DFT results

AlV2N (11-20) in P63/mmc, #194, 4.3 Å thick layer
functional: PBEsol+DMFT
electronic specific-heat coefficient γ: 9.356 mJ/(mol K²)